Calculated properties

LaRhSi₂ [Cmcm] was studied in r²SCAN, where its PDOS(E_F) of lanthanum 5d orbitals per eV per atom of La equals 0.61, its PDOS(E_F) of lanthanum 4f orbitals per eV per atom of La equals 0.078, its PDOS(E_F) of rhodium 4d orbitals per eV per atom of Rh equals 0.41 and its PDOS(E_F) of silicon 3p orbitals per eV per atom of Si equals 0.32.